DFT results

Compound, Space group, Theory, Result
Mo2AlRh, P4/mmm, optB88-vdW, volume of the unit cell (Z = 1) 59.86 Å³
orthorhombic palladium disulfide (PdS2), "Pbca, no. 61", WC, volume of the unit cell (12 atoms) 212.9 Å³